DFT results

NdDy2In3Se6 (C2/m)
functional: r²SCAN+rVV10
electron density of states mass: 2.4 m_e
effective density of conduction states at 300 K: 9.4e+19 per cm³
distance to the next conduction band: 0.21 eV
hole mass: 0.23 m_e
hole density of states mass: 0.25 m_e
effective density of valence states at 300 K: 3.1e+18 per cm³

KNbF6 (P42/mcm)
functional: DFT (r2SCAN)
energy above hull: 0.0 meV/atom
cohesive energy: 4.97 eV/atom
density: 3.05 g/cm³

HfSe5 (Cmcm)
functional: hybrid DFT (HSE06)
computed band gap with spin-orbit coupling: 0.13 eV

Sb2OSe2 (C2/m)
functional: r²SCAN+rVV10
field gradient Vzz (O): -8.34 ×10²¹ V/m²
field gradient's asymmetry (O): 0.28
quadrupole coupling size (O): 5.16 MHz
highest NQR line (O): 1.53 MHz

SrCu4P2 (R-3m)
functional: DFT (r2SCAN)
interband ε2 (0.5 eV): 5.1
interband ε2 (0.75 eV): 2.0
interband ε2 (1 eV): 3.7
interband ε2 (1.25 eV): 5.9
interband ε2 (1.5 eV): 16
interband ε2 (2 eV): 15

TiWCN (I41md)
functional: DFT (r2SCAN)
lattice constant a: 4.291 Å
lattice constant c: 8.705 Å
density: 10.68 g/cm³
mean distance to the nearest neighbour: 2.103 Å

CaRhP (P21/c)
functional: DFT (r2SCAN)
energy of formation: -1.13 eV per atom

Na2ThP2 (P-3m1), uniaxially strained by +1.5% along [0001]
functional: DFT-PBEsol
energy relative to the unstrained cell: 0.777 meV/atom
uniaxial stress, positive in tension: 0.679 GPa

BaSrZn2Sn2 (P-3m1)
functional: PET-OMat-S (machine-learned potential)
lowest optical phonon at the zone centre (negative if imaginary): 50.15 cm⁻¹

ZrNbNiP (P21/m)
functional: DFT (r2SCAN)
electrons per atom (filled shells, Zr 4d): 3.2
band centre from the Fermi level (filled shells, Zr 4d): -2.24 eV
electrons per atom (filled shells, Nb 4d): 4.3
band centre from the Fermi level (filled shells, Nb 4d): -2.30 eV
electrons per atom (filled shells, Ni 3d): 8.7
band centre from the Fermi level (filled shells, Ni 3d): -2.48 eV

HfPdAl (Pnma)
functional: DFT (r2SCAN)
interband ε2 (3 eV): 9.1
interband ε2 (5 eV): 9.3

La2MgZn4Ga3 (P-4m2), (112) facet, terminated by ZnGa over La2MgZn2Ga
functional: DFT (r2SCAN)
work function: 3.77 eV

Pd2PtSe4 (Imma)
functional: DFT (r2SCAN)
colour CIELAB (L*): 79
colour CIELAB (a*): -2
colour CIELAB (b*): 10
colour CIELAB (C*): 10

Cs2NaTl3Br6 (C2/m)
functional: r²SCAN+rVV10
mean Bader basin volume (Cs): 38.8 Å³
mean Bader basin volume (Na): 10.6 Å³
mean Bader basin volume (Tl): 34.6 Å³
mean Bader basin volume (Br): 42.7 Å³

AuZnAl4 (P4/mmm)
functional: DFT (r2SCAN)
volume: 17.6 Å³ per atom

MoRh2Pt (Ama2)
functional: DFT (r2SCAN)
states at the Fermi level per eV per atom of its element (Mo 4d): 0.81
states at the Fermi level per eV per atom of its element (Rh 4d): 0.95
states at the Fermi level per eV per atom of its element (Pt 5d): 0.59